potassium samarium protactinium selenide K$_2$Sm$_2$PaSe$_6$ (C2/m) by r2SCAN+rVV10 -> Se 4p electron count per atom (filled states) 4.7, band center ε_4p − E$_{VBM}$ of occupied Se states -3.03 eV
Rh5Pt4Ga4 (I4/m) by r2SCAN meta-GGA -> Rh 4d electron count per atom (filled states) 8.3, band center ε_4d − E$_F$ of occupied Rh states -2.51 eV, Pt 5d electron count per atom (filled states) 9.0, band center ε_5d − E$_F$ of occupied Pt states -3.39 eV, Ga 4s electron count per atom (filled states) 1.1, band center ε_4s − E$_F$ of occupied Ga states -7.56 eV
potassium neptunium nitride KNpN$_2$ (C2/m) by r2SCAN meta-GGA -> N 2p electron count per atom (filled states) 3.8, band center ε_2p − E$_{VBM}$ of occupied N states -2.71 eV
silver tantalum sulfide Ag$_7$TaS$_6$ (Cm) by r2SCAN meta-GGA -> Ag 4d electron count per atom (filled states) 9.8, band center ε_4d − E$_{VBM}$ of occupied Ag states -3.57 eV, Ta 5d electron count per atom (filled states) 3.7, S 3p electron count per atom (filled states) 4.8, band center ε_3p − E$_{VBM}$ of occupied S states -3.05 eV
Hf$_5$ZnIn$_3$ intermetallic (P6$_3$/mcm) by r2SCAN meta-GGA -> Hf 5d electron count per atom (filled states) 3.1, band center ε_5d − E$_F$ of occupied Hf states -1.61 eV, Zn 3d electron count per atom (filled states) 9.9, band center ε_3d − E$_F$ of occupied Zn states -7.39 eV, In 5s electron count per atom (filled states) 1.1, band center ε_5s − E$_F$ of occupied In states -6.00 eV
barium zirconium technetium oxide Ba$_2$ZrTcO$_6$ (Fm$\bar{3}$m) by r2SCAN meta-GGA -> O 2p electron count per atom (filled states) 5.0, band center ε_2p − E$_{VBM}$ of occupied O states -3.59 eV
LaRhIn$_5$ intermetallic (P4/mmm) by r2SCAN meta-GGA -> In 5s electron count per atom (filled states) 1.1, band center ε_5s − E$_F$ of occupied In states -5.61 eV, In 5p electron count per atom (filled states) 1.8, band center ε_5p − E$_F$ of occupied In states -2.99 eV
CaIn$_2$Ga$_2$ intermetallic (I4/mmm) by r2SCAN meta-GGA -> In 5s electron count per atom (filled states) 1.1, band center ε_5s − E$_F$ of occupied In states -5.82 eV, In 5p electron count per atom (filled states) 2.1, band center ε_5p − E$_F$ of occupied In states -3.89 eV, Ga 4s electron count per atom (filled states) 1.1, band center ε_4s − E$_F$ of occupied Ga states -7.04 eV
BaCmF$_5$ (C2/c) by r2SCAN meta-GGA -> Ba 5p electron count per atom (filled states) 5.9, band center ε_5p − E$_{VBM}$ of occupied Ba states -10.48 eV, Cm 6d electron count per atom (filled states) 0.9, occupied Cm 6d band center relative to the VBM -4.08 eV, Cm 5f electron count per atom (filled states) 7.1, occupied Cm 5f band center relative to the VBM -0.28 eV
LaPd$_6$Cu$_6$ intermetallic (Immm) by r2SCAN meta-GGA -> Cu 3d electron count per atom (filled states) 9.8, band center ε_3d − E$_F$ of occupied Cu states -2.67 eV
Sc$_8$Co$_2$Bi intermetallic (C2/m) by r2SCAN meta-GGA -> Sc 3d electron count per atom (filled states) 1.9, band center ε_3d − E$_F$ of occupied Sc states -1.42 eV, Co 3d electron count per atom (filled states) 7.9, band center ε_3d − E$_F$ of occupied Co states -2.03 eV, Bi 6s electron count per atom (filled states) 1.7, band center ε_6s − E$_F$ of occupied Bi states -11.69 eV
lithium vanadium chloride Li$_5$VCl$_8$ (Cmmm) by r2SCAN+U -> V 3d electron count per atom (filled states) 3.4, band center ε_3d − E$_{VBM}$ of occupied V states -1.64 eV, Cl 3p electron count per atom (filled states) 5.6, band center ε_3p − E$_{VBM}$ of occupied Cl states -2.16 eV